Computed values

At the r²SCAN level, BaCu₄Te₃ (No. 63) shows a unit cell volume of 767.0 Å³ and a number of formula units Z of 4.

At the PBE level, CeO₃Sc (No. 62) shows a unit cell volume of 265.8 Å³, a number of formula units Z of 4 and a volume per atom of 13.29 Å³.

According to HSEsol, α-O₄Sr₂V has a unit cell volume (Z = 2) of 180.2 Å³ and a volume per atom of 12.87 Å³.

According to PBEsol, zinc-blende HgSe (No. 216) has a unit cell volume of 231.3 Å³ and a number of atoms in the cell of 8.

According to r²SCAN, Mo₃Nb₃Ti₂ (No. 25) has a unit cell volume (8 atoms) of 133.1 Å³.

According to PBEsol, Cd₄Pd₃ (No. 71) has a unit cell volume (14 atoms) of 239.2 Å³.

According to PBEsol, CsKGe2Br6 (Pm) has a unit cell volume of 345.3 Å³ and a number of formula units Z of 1.

According to PET-OMat-S (machine-learned potential), IrRu (No. 187) has a unit cell volume of 28.27 Å³, a number of atoms in the cell of 2 and a volume per atom of 14.14 Å³.

At the r²SCAN level, Ge₂Ti₃Zr (No. 107) shows a unit cell volume of 208.4 Å³ and a number of formula units Z of 2.

According to PET-OMat-S (machine-learned potential), AsGa₃Sb₂ (No. 119) has a unit cell volume (12 atoms) of 334.7 Å³.

At the PBE level, B₂Eu₃Pt₇ (No. 166) shows a unit cell volume (hexagonal axes) of 622.8 Å³, a number of formula units Z of 3 and a volume per atom of 17.30 Å³.

At the MACE-MPA-0 (machine-learned potential) level, GeHfO₄ (No. 65) shows a unit cell volume of 134.3 Å³, a number of atoms in the cell of 12 and a volume per atom of 11.20 Å³.

According to HSE06+D3, KLiTe (Pnma) has a unit cell volume of 315.4 Å³, a number of formula units Z of 4 and a volume per atom of 26.28 Å³.

At the HSEsol level, Ga2SnTe (I-42d) shows a unit cell volume of 465.4 Å³, a number of atoms in the cell of 16 and a volume per atom of 29.09 Å³.

According to HSE06, NaLaAlMoO6 (P4/nmm) has a unit cell volume of 225.2 Å³, a number of atoms in the cell of 20 and a volume per atom of 11.26 Å³.

According to LDA, ZrTi2VSi4 (Pmmm) has a unit cell volume (Z = 1) of 114.0 Å³ and a volume per atom of 14.24 Å³.

According to TM, CuLaO₃ (No. 40) (remark: doubtful: the cell isn't fully relaxed) has a unit cell volume (20 atoms) of 276.7 Å³ and a volume per atom of 13.84 Å³.

According to r²SCAN, Ag2Hg (Immm) has a unit cell volume (Z = 2) of 112.3 Å³.

According to r²SCAN, Al₃Pt₄Y (No. 166) has a unit cell volume (hexagonal axes) of 402.7 Å³ and a number of formula units Z of 3.

According to r²SCAN, MgS₄Zn₃ (No. 215) has a unit cell volume of 162.6 Å³ and a number of formula units Z of 1.

According to HSE06, AgKO₂ (No. 12) has a unit cell volume of 133.6 Å³ and a number of formula units Z of 2.

At the r²SCAN level, ScPtSn (P63mc) shows a unit cell volume of 120.9 Å³ and a number of atoms in the cell of 6.

According to PBE, Cr₂Na₂O₇ (No. 5) has a unit cell volume of 531.3 Å³, a number of atoms in the cell of 22 and a volume per atom of 24.15 Å³.

At the r²SCAN level, AgFe₂Pd (No. 123) shows a unit cell volume of 113.8 Å³ and a number of formula units Z of 2.

According to r²SCAN, Al₄CuIr (No. 123) has a unit cell volume (6 atoms) of 99.93 Å³ and a volume per atom of 16.65 Å³.

At the r²SCAN level, LiSc2Ag (F-43m) shows a unit cell volume of 305.0 Å³ and a number of atoms in the cell of 16.

At the MACE-MPA-0 (machine-learned potential) level, BaSr2Te2S (C2/c) shows a unit cell volume of 883.3 Å³ and a number of atoms in the cell of 24.

According to r²SCAN, Se5S (C2) has a unit cell volume of 346.8 Å³ and a number of formula units Z of 2.

According to PET-OMat-S (machine-learned potential), Ge₇Si₃ (No. 119) has a unit cell volume of 454.6 Å³, a number of atoms in the cell of 20 and a volume per atom of 22.73 Å³.

At the r²SCAN level, PtSc₂Si₃ (No. 11) shows a unit cell volume of 194.2 Å³, a number of formula units Z of 2 and a volume per atom of 16.18 Å³.

According to PET-OMAD-S (machine-learned potential), Ca₂SeTe (No. 166) has a unit cell volume (hexagonal axes) of 337.2 Å³ and a number of atoms in the cell of 12.

At the r2SCAN+rVV10 level, Br₆HfK₂ (No. 14) shows a unit cell volume of 576.4 Å³ and a number of atoms in the cell of 18.